Q: What does r2SCAN meta-GGA give for Nb2Mo2CN3 (Pm)?
A: The unit cell volume (Z = 1) is 84.36 Å³.

Task: estimate the r2SCAN+D4 result for MgGaN (P4/nmm).
Answer: unit cell volume (6 atoms) 74.18 Å³ and volume per atom 12.36 Å³

Task: estimate the r2SCAN meta-GGA result for InGa2BPN3 (Cm).
Answer: unit cell volume 202.2 Å³ and number of formula units Z 2

Q: What does DFT-LDA give for HfC (P3m1)?
A: The unit cell volume is 300.3 Å³ and the number of formula units Z is 10.

Task: estimate the DFT (PBEsol) result for Ga5AlN5As (P3m1).
Answer: unit cell volume (12 atoms) 153.8 Å³ and volume per atom 12.81 Å³

Task: estimate the r2SCAN+D3(BJ) result for TaZr2S5Se (P3m1).
Answer: unit cell volume (9 atoms) 196.5 Å³ and volume per atom 21.83 Å³

Task: estimate the r2SCAN meta-GGA result for Na4Mg3ZnH12 (P-1).
Answer: unit cell volume (20 atoms) 212.6 Å³ and volume per atom 10.63 Å³

Task: estimate the r2SCAN meta-GGA result for TaNb2C2 (R-3m).
Answer: unit cell volume (hexagonal axes, 15 atoms) 193.4 Å³

Task: estimate the r2SCAN meta-GGA result for Zr3PbH (Pm-3m).
Answer: unit cell volume 91.90 Å³ and number of atoms in the cell 5

Q: What does HSE06 hybrid DFT give for Al2SiS (I-42d)?
A: The unit cell volume is 346.1 Å³ and the number of atoms in the cell is 16.

Q: What does PET-OMat-S (machine-learned potential) give for RuCo3Si8 (Cmmm)?
A: The unit cell volume (Z = 2) is 325.8 Å³ and the volume per atom is 13.57 Å³.

Task: estimate the r2SCAN meta-GGA result for Hf2Mo2N (R-3m).
Answer: unit cell volume (hexagonal axes, 15 atoms) 235.5 Å³

Task: estimate the MACE-MPA-0+D3(BJ) (machine-learned potential) result for InGaTeS (R3m).
Answer: unit cell volume (hexagonal axes) 322.8 Å³ and number of formula units Z 3

Task: estimate the DFT (PBEsol) result for Ba4Zr3PbO12 (Im-3m).
Answer: unit cell volume 593.1 Å³, number of formula units Z 2 and volume per atom 14.83 Å³

Task: estimate the r2SCAN+rVV10 result for SnNb2O6 (C2/c).
Answer: unit cell volume 462.6 Å³ and number of formula units Z 4

Task: estimate the r2SCAN meta-GGA result for YAlGe (Cmcm).
Answer: unit cell volume 243.2 Å³, number of formula units Z 4 and volume per atom 20.27 Å³

Task: estimate the SevenNet-l3i5+D3(BJ) (machine-learned potential) result for TaRhCuGa (F-43m).
Answer: unit cell volume (Z = 4) 225.9 Å³ and volume per atom 14.12 Å³

Q: What does SCAN give for MgZn2-type ZrRu2?
A: The unit cell volume (12 atoms) is 194.3 Å³ and the volume per atom is 16.20 Å³.

Q: What does r2SCAN+rVV10 give for SmAsTe (Pnma)?
A: The unit cell volume (Z = 4) is 313.4 Å³ and the volume per atom is 26.12 Å³.

Q: What does DFT (PBEsol) give for ZrTaSi4 (C2/m)?
A: The unit cell volume (24 atoms) is 371.2 Å³.

Task: estimate the DFT-LDA result for CoNiSi4 (P4/mmm).
Answer: unit cell volume (6 atoms) 73.97 Å³

Task: estimate the MACE-MPA-0 (machine-learned potential) result for Ti4N (Cmce).
Answer: unit cell volume 289.7 Å³ and number of atoms in the cell 20

Q: What does r2SCAN meta-GGA give for Zr3FeAl3Ge2 (P-62m)?
A: The unit cell volume (Z = 1) is 153.1 Å³.

Q: What does optB86b-vdW give for hexagonal TiB2?
A: The unit cell volume is 25.52 Å³ and the number of atoms in the cell is 3.